| Crystal | Space group | Theory | Result |
|---|---|---|---|
| W2CSi | Pmc21 | r2SCAN+D3(BJ) | volume of the unit cell (8 atoms) 99.50 Å³ |
| orthorhombic aluminium thiophosphate | I222 | r2SCAN+D3(BJ) | unit-cell volume (Z = 2) 290.3 Å³; volume per atom 24.19 Å³ |
| orthorhombic Hf2LaNaO6 | Cmmm | DFT-PBE | conventional cell volume 273.6 Å³; number of atoms in the cell 20; volume per atom 13.68 Å³ |
| orthorhombic Mo2Ta3W3 | Cmm2 | hybrid DFT (HSE06) | conventional cell volume (Z = 2) 262.9 Å³ |
| ScNiAg3Bi3 | P3m1 | r2SCAN+rVV10 | cell volume 359.8 Å³; number of formula units Z 2; volume per atom 22.49 Å³ |
| 2H-gallium(III) antimonide | - | PET-OMat-S (machine-learned potential) | volume of the conventional unit cell (Z = 2) 120.1 Å³ |
| rock-salt mercury(II) telluride | Fm-3m | PET-OMAD-S (machine-learned potential) | unit cell volume 215.9 Å³; number of atoms in the cell 8; volume per atom 26.99 Å³ |
| fcc zirconium | - | DFT-PBEsol | volume of the conventional unit cell 89.01 Å³; number of atoms in the cell 4; volume per atom 22.25 Å³ |
| NiCu | P-6m2 | SevenNet-l3i5 (machine-learned potential) | cell volume (2 atoms) 22.48 Å³ |
| Zr2MoAu | Fm-3m | MS2 | unit-cell volume (16 atoms) 301.0 Å³ |
| tetragonal Al2BaGa2 | I4/mmm | DFT (r2SCAN) | cell volume 231.0 Å³; number of formula units Z 2; volume per atom 23.10 Å³ |
| tetragonal MgO6PbZr2 | P4/mmm | DFT-PBEsol | unit cell volume (Z = 1) 138.3 Å³ |
| rhombohedral ordered Mg0.5Cd0.5S0.75Te0.25 | R3m | HISS | unit cell volume (hexagonal axes, 24 atoms) 630.4 Å³ |
| monoclinic GaIn2Sb3 | C2/c | DFT (r2SCAN) | cell volume V (Z = 4) 641.0 Å³; volume per atom 26.71 Å³ |
| KYSTe | R3m | DFT-PBEsol | unit cell volume (hexagonal axes, Z = 3) 351.7 Å³ |
| triclinic La2Mn6O24Rh7Sb | P-1 | hybrid DFT (HSE06) | cell volume 429.6 Å³; number of atoms in the cell 40 |
| orthorhombic Nb2O8TaV | C222 | DFT-PBE | cell volume (24 atoms) 311.8 Å³ |
| Sr2PdZn | R3m | hybrid DFT (HSE06) | unit cell volume (hexagonal axes, 12 atoms) 408.8 Å³; volume per atom 34.07 Å³ |
| hexagonal dihafnium sulfide | P63/mmc | DFT-PBEsol | cell volume V 112.8 Å³; number of atoms in the cell 6 |
| tetragonal Bi5Co5V4 | I-4 | DFT (r2SCAN) | unit-cell volume 503.5 Å³; number of atoms in the cell 28 |
| trigonal HfRbSe2 | P-3m1 | r2SCAN+rVV10 | cell volume V 104.5 Å³; number of formula units Z 1 |
| Al2PSb | P3m1 | PET-MAD-S 1.6 (machine-learned potential) | volume of the conventional unit cell (16 atoms) 397.0 Å³ |
| tetragonal La6MgSn | P4/mmm | MS0 | cell volume V 256.6 Å³; number of atoms in the cell 8 |
| rhombohedral barium bismuth oxide | R-3 | DFT (r2SCAN) | unit cell volume (hexagonal axes) 497.3 Å³; number of formula units Z 6 |
| cubic O7Sc2Ti2 | Fd-3m | DFT (r2SCAN) | volume of the unit cell 940.7 Å³; number of formula units Z 8; volume per atom 10.69 Å³ |
| tetragonal Li4MnSb2 | I4/mcm | DFT-PBE | unit cell volume 557.8 Å³; number of formula units Z 4 |
| orthorhombic Au14MnZn | Amm2 | DFT (r2SCAN) | unit cell volume 552.0 Å³; number of atoms in the cell 32 |
| rhombohedral O6SiSnZn2 | R3 | DFT-PBE | volume of the conventional unit cell (hexagonal axes) 318.3 Å³; number of formula units Z 3; volume per atom 10.61 Å³ |
| monoclinic N18Ta35W | Cm | DFT-PBEsol | cell volume 1412 Å³; number of formula units Z 2; volume per atom 13.07 Å³ |
| tetragonal mercury difluoride | P-421m | r2SCAN+D4 | cell volume V (Z = 4) 168.0 Å³ |
| tetragonal BaPd2Zn2 | I4/mmm | DFT (r2SCAN) | unit cell volume (10 atoms) 211.9 Å³; volume per atom 21.19 Å³ |
| tetragonal Cu2NdSi2 | I4/mmm | DFT (r2SCAN) | cell volume V 163.7 Å³; number of atoms in the cell 10 |